* TaSi2 on Si(001): r2SCAN meta-GGA interfacial energy 1.56 J/m²